Computed values

Task: estimate the PET-OMat-S (machine-learned potential) result for ordered In0.8Ga0.2P0.4Sb0.6 (space group R3m) (remark: without LO-TO splitting).
Answer: highest optical phonon frequency at Γ 291 1/cm

Task: estimate the DFT (PBEsol) result for Bi4MgO8 (space group P-1) (-2% equibiaxial strain in (001)) (remark: without LO-TO splitting).
Answer: highest optical phonon frequency at Γ 540 1/cm

Task: estimate the MACE-MPA-0 (machine-learned potential) result for CFeMgNi2 (space group P4/mmm) (uniaxial strain ε = -0.5% along [100]) (remark: without LO-TO splitting).
Answer: highest optical phonon frequency at Γ 539 1/cm

Q: What does PET-OMat-S (machine-learned potential) give for Sc2Sn4Y (space group Immm) (remark: without LO-TO splitting)?
A: The highest optical phonon frequency at Γ is 223 1/cm.

Q: What does r²SCAN+U give for Co3MnSe4 (space group P-43m) (remark: without LO-TO splitting)?
A: The highest optical phonon frequency at Γ is 268 1/cm.

Task: estimate the SevenNet-l3i5 (machine-learned potential) result for HfPd5 (space group Cmmm) (remark: without LO-TO splitting).
Answer: highest optical phonon frequency at Γ 190 1/cm

Task: estimate the HISS result for NbP2 (space group C2/m) (remark: without LO-TO splitting).
Answer: highest optical phonon frequency at Γ 481 1/cm

Task: estimate the MACE-MPA-0 (machine-learned potential) result for Si4TiW5 (space group P4/mmm) (remark: without LO-TO splitting).
Answer: highest optical phonon frequency at Γ 306 1/cm

Q: What does r²SCAN+rVV10 give for AuHSe (space group P-1) (remark: without LO-TO splitting)?
A: The highest optical phonon frequency at Γ is 4276 1/cm.

Q: What does DFT (r2SCAN) give for Ba2LaO6Ru (space group C2/m) (remark: without LO-TO splitting)?
A: The highest optical phonon frequency at Γ is 741 1/cm.

Q: What does DFT (PBEsol) give for Cd3Zn4Se7 (space group R3m) (remark: without LO-TO splitting)?
A: The highest optical phonon frequency at Γ is 236 1/cm.

Q: What does SevenNet-0 (machine-learned potential) give for LiBa4Ta3O12 (space group Im-3m) (remark: without LO-TO splitting)?
A: The highest optical phonon frequency at Γ is 765 1/cm.

Q: What does MACE-MPA-0 (machine-learned potential) give for ordered MnIn0.5Al0.5 (space group P4/mmm) (remark: without LO-TO splitting)?
A: The highest optical phonon frequency at Γ is 270 1/cm.

Task: estimate the SevenNet-0 (machine-learned potential) result for AlIn5P6 (space group R3) (remark: without LO-TO splitting).
Answer: highest optical phonon frequency at Γ 355 1/cm

Q: What does DFT (r2SCAN) give for Pd7Ge (space group Fm-3m) (remark: has imaginary modes; without LO-TO splitting)?
A: The highest optical phonon frequency at Γ is 240 1/cm.

Task: estimate the hybrid DFT (HSE06) result for chalcopyrite AgAlSe2 (space group I-42d) (remark: without LO-TO splitting).
Answer: highest optical phonon frequency at Γ 363 1/cm

Q: What does DFT (LDA) give for AuGaS2 (space group R-3m) (remark: without LO-TO splitting)?
A: The highest optical phonon frequency at Γ is 455 1/cm.

Q: What does DFT (PBEsol) give for Zr3Mo3Ge2Si (space group P-62m) (remark: without LO-TO splitting)?
A: The highest optical phonon frequency at Γ is 410 1/cm.

Q: What does DFT (r2SCAN) give for ordered Mg0.2Hg0.8Se0.8Te0.2 (space group I-4m2) (+3.6% equibiaxial strain in (001)) (remark: without LO-TO splitting)?
A: The highest optical phonon frequency at Γ is 267 1/cm.

Task: estimate the DFT (r2SCAN) result for FeMo2 (space group P-3m1) (P = 2.5 GPa) (remark: without LO-TO splitting).
Answer: highest optical phonon frequency at Γ 253 1/cm

Task: estimate the MACE-MPA-0 (machine-learned potential) result for AuCoCu (space group P3m1) (+3% equibiaxial strain in (11-20)) (remark: without LO-TO splitting).
Answer: highest optical phonon frequency at Γ 200 1/cm

Q: What does r²SCAN+D3(BJ) give for O5Ta2 (space group Cmmm) (under +3% shear between [001] and [100]) (remark: without LO-TO splitting)?
A: The highest optical phonon frequency at Γ is 866 1/cm.

Task: estimate the DFT (PBEsol) result for O4PbSr3 (space group Amm2) (remark: without LO-TO splitting).
Answer: highest optical phonon frequency at Γ 277 1/cm

Q: What does DFT (PBEsol) give for Cu4GaLa (space group Cmmm) (remark: without LO-TO splitting)?
A: The highest optical phonon frequency at Γ is 236 1/cm.